Co2MoTa3 (space group No. 42) was studied in r2SCAN, where its E above hull equals 85 meV atom⁻¹, its E_coh per atom equals 6.61 eV per atom, its N(EF) equals 0.79 per eV per atom, its Sommerfeld parameter γ from the bare DOS at EF equals 11.22 mJ/(mol K²), its mass density equals 14.02 g/cm3 and its formation energy with SOC equals -0.130 eV per atom.

Within r2SCAN, Ba4InNb3O12 (space group No. 229) is found to have an E above hull of 67 meV atom⁻¹, an E_coh per atom of 6.18 eV per atom, a N(EF) of 0.26 per eV per atom, a Sommerfeld parameter γ from the bare DOS at EF of 12.4 mJ/(mol K²) and a mass density of 6.67 g/cm3.

BiCuO4 (space group No. 65) ((001) plane strained biaxially by -0.5%) was studied in PBEsol+DMFT, where its Sommerfeld coefficient equals 9.234 mJ/(mol K²).

Ag2CsCuNa2Sb2 (space group No. 12) was studied in r2SCAN+rVV10, harmonic, at constant volume, where its molar heat capacity at constant volume at 298 K (harmonic, r²SCAN) equals 194.4 J/(mol K).